DFT results

BaCO3 (space group R3m), +4.5% uniaxial strain along [0001], other dimensions held / GW (G₀W₀@PBE) / computed E_g (direct): 6.876 eV
RbTlO(CO3) (space group Pm, monoclinic) / r²SCAN / heat of formation: -1.37 eV atom⁻¹